At the r²SCAN level, Cr3VW (Cmcm, no. 63) shows a vanadium 3d occupation number per atom of 3.8, an occupied V 3d band center relative to the Fermi level of -1.78 eV, a tungsten 5d occupation number per atom of 5.0, an occupied W 5d band center relative to the Fermi level of -2.67 eV, a chromium 3d occupation number per atom of 5.1 and an occupied Cr 3d band center relative to the Fermi level of -2.01 eV.

At the r²SCAN level, Hf3Cu4Ga2 (P-62m) (remark: metallic, and in good metals electrons carry most of the heat) shows a K/G of 2.30, a longitudinal speed of sound of 4.57 km/s, a shear sound velocity of 2.40 km/s, an average elastic wave velocity vm of 2.68 km/s, a θ_Debye of 320 K and a minimum lattice thermal conductivity κ_min of 0.84 W/(m K).

According to r²SCAN, Ag3RuF6 (P21/c) has a VB effective density of states at 300 K of 1.3e+21 cm^-3, a valence-band separation Ev1 − Ev2 within the VBM spin channel of 0.00 eV and an E_VBM − E_VBM(opposite spin) of 0.34 eV.

According to r²SCAN, GaHfPdRh (I-4m2, no. 119) has a gallium 4s occupation number per atom of 1.1, an occupied Ga 4s band center relative to the Fermi level of -7.45 eV, a gallium 4p occupation number per atom of 2.4 and an occupied Ga 4p band center relative to the Fermi level of -3.70 eV.

According to PBEsol, F6HfMn (R-3, no. 148) has a total magnetic moment per atom of 0.6 μB/atom.

At the r²SCAN level, SrZrO3 (P4/mbm) shows an ab-plane hole mass of 2.8 m_0 and a m*h,∥c of 0.96 m_0.

According to r²SCAN+SOC, holes in BaSb (P-62m, no. 189) (remark: The undoped crystal's own electrons and holes change the coefficient by 10 μV/K or more up to 10¹⁹ per cm³ at 600 K and up to 10²⁰ at 900 K, and the second set's often at heavier doping and lower temperature too. Those values, of which some even have their sign reversed, hang on the gap, and on giving electrons and holes the same relaxation time. r2SCAN usually makes a gap too narrow. HSE06 gives these bands a gap of 0.50 eV) has a (S²σ/τ)_max at T = 300 K of 3.1 ×10¹⁰ W/(m K² s), a (S²σ/τ)_max at T = 600 K of 7.3 ×10¹⁰ W/(m K² s) and a (S²σ/τ)_max at T = 900 K of 10 ×10¹⁰ W/(m K² s).

According to r²SCAN+rVV10, ordered Rb0.5K1.5Te (P-4m2, no. 115) has a density of states effective mass for electrons of 0.31 m_0, a 300 K effective density of conduction-band states NC of 4.4e+18 cm^-3, an energy offset of the second conduction band from the first of 0.68 eV, an effective mass (holes) of 21 m_0, a mh* (DOS) of 13 m_0 and a VB effective density of states at 300 K of 1.2e+21 cm^-3.

According to r²SCAN+rVV10, As3La4N2Sr2 (I4/mmm, no. 139) has a Vzz at the Sr nucleus of -11.4 ×10²¹ V/m², a η of the EFG at Sr of 0.00, a magnitude of the Sr quadrupole coupling constant of 84.1 MHz, a highest ν_NQR(Sr) of 14.0 MHz, a Vzz at the La nucleus of -27.2 ×10²¹ V/m² and a η of the EFG at La of 0.30.

At the r²SCAN level, HfInTi2 (P4/mmm, no. 123) shows a logarithmic volume derivative of the magnetic moment of 2.11 and a B of 102 GPa.

According to G0W0@r²SCAN, GaLi2Pd (F-43m, no. 216) has a G0W0 quasiparticle lifetime of electrons 2 eV above the Fermi level of 5.4 fs, an inelastic mean free path of electrons at 2 eV from one-shot GW of 5.9 nm, an inelastic mean free path of electrons at 5 eV from one-shot GW of 1.3 nm, a τh at 2 eV (G₀W₀) of 7.5 fs and an inelastic scattering length of holes at 2 eV in the G0W0 approximation of 3.85 nm.

At the r²SCAN+rVV10 level, Ba4Bi5Pt2 (P2/m, no. 10) shows a formation energy from the elements of -0.9 eV/atom.

At the LDA level, ordered Cs0.5Rb1.5Te (P-4m2, no. 115) shows an average volume per atom of 49 Å^3/atom.

At the r²SCAN+rVV10 level, PdRa4 (P2/m, no. 10) shows a Ra 6d partial density of states at the Fermi level per eV per Ra atom of 0.59 and a Pd 4d partial density of states at the Fermi level per eV per Pd atom of 0.044.

At the r²SCAN with HSE06 band edges level, an interstitial hydrogen atom in ordered BeGeAs1.5P0.5 (C2, no. 5) (at the allowed chemical potentials that minimize its formation energy) shows a formation energy (EF = Eg/2) of 1.99 eV.

At the PBEsol level, RuFeNi4 (Pmmm) shows a density of 9.815 g/cm3, an average distance from each atom to its closest neighbor of 2.466 angstrom, a lattice parameter a of 2.514 angstrom, a b of 3.523 angstrom, a c lattice constant of 7.481 angstrom and an average Ni-site bond length (12 nearest neighbors) of 2.500 angstrom.